DFT results

rhombohedral Al2Te3 (space group R3) / r²SCAN+rVV10 shifted to the HSE06 gap / RI at 589 nm (polarization ⊥ c): 2.97 / refractive index for 589 nm light polarised parallel to the c-axis: 3.27
glassy La0.62Hf0.38OxNy (N/(N+O) = 0.35) / r²SCAN+rVV10 (remark: a learned potential made the glass) / density d: 7.25 g/cm³
beta-Si3N4, point defect Pt_Si / DD-RSH-CAM / ZPL for capture of a valence-band hole (initial charge state -2): 3.86 eV / Franck–Condon relaxation energy on hole trapping by the -2 charge state: 0.86 eV / average phonon energy ⟨ħω⟩ for hole trapping at a defect of charge -2: 78 meV / lower bound on the HR factor for hole capture at charge -2: 11.0 / classical barrier height E_b for nonradiative h⁺ capture at q = -2: 2.64 eV / photoluminescence peak energy for radiative recombination of a valence-band hole with the defect in charge state -2: 3.01 eV
SrLa2WO7 (space group P21/c), holes / HSE06+SOC (remark: The holes are so heavy that they may hop rather than move in bands, which the calculation assumes) / S (600 K, doping 1e+18 cm⁻³): 786 uV/K / S (600 K, doping 1e+19 cm⁻³): 588 uV/K / S (600 K, doping 1e+20 cm⁻³): 389 uV/K / S (600 K, doping 1e+21 cm⁻³): 193 uV/K
triclinic C14H18Br2HgN2 (space group P-1) / r²SCAN+rVV10 / formation energy relative to the convex hull: 159 meV/atom / energy of cohesion: 4.54 eV/atom / ρ_calc: 2.39 g/cm³ / heat of formation with spin-orbit effects included: -0.122 eV/atom
Hg3BeSe2Te2 (space group Pmm2) / r2SCAN meta-GGA / mean atomic volume: 28.8 Å³/atom
monoclinic Y2MgHfO6 (space group P2_1/c) / r2SCAN meta-GGA / electron Fröhlich parameter α_e: 3.20 / electron polaron binding energy: 231 meV / electron-polaron mass m_pol: 2.4 mₑ / hole Fröhlich parameter α_h: 4.39 / hole polaron binding energy: 329 meV / average longitudinal optical (LO) phonon energy: 69 meV
monoclinic Cu3Au2Be2 (space group C2/m) / r2SCAN meta-GGA / average interband ε₂ between 800 and 2500 nm: 41
orthorhombic Sc2NbCrC3 (space group Cmcm) / r2SCAN meta-GGA / bulk modulus B_0: 187 GPa
orthorhombic Ca4PdAu3 (space group Pmm2) / r2SCAN meta-GGA / DOS at the Fermi level: 0.41 per eV per atom
ZnInON (space group Pca21) / r2SCAN meta-GGA / mean on-site interatomic force constant (IFC) for Zn: 152 N/m / mean on-site interatomic force constant (IFC) for In: 252 N/m / mean on-site interatomic force constant (IFC) for O: 169 N/m / mean on-site interatomic force constant (IFC) for N: 245 N/m
Im-3m Fe(100) on Fd-3m PrMg2(100) / r²SCAN+rVV10 / W_sep: 2.35 J/m^2 / shortest nearest-neighbor distance across the interface: 2.60 Å / Φ(Fe) − Φ(PrMg2): 0.959 eV
monoclinic MgAuAl4 (space group C2/m) / r2SCAN meta-GGA / lowest zone-center optical phonon frequency (negative if imaginary): 63.17 cm-1
sulvanite Cu3NbSe4 (space group P-43m) / derived from a search for surface states (r²SCAN) / fraction of the bulk semilocal band gap retained at the surface: 92 %
rhombohedral ThPu2C2 (space group R-3m) / r2SCAN meta-GGA / DOS at the Fermi level: 1.34 per eV per atom
monoclinic MoAs2 (space group C2/m), uniaxial strain ε = +1.5% along [001] / MACE-MPA-0 (machine-learned potential) / strain energy E_s: 2.752 meV/atom / longitudinal stress in uniaxial tension (+) or compression (−): 3.426 GPa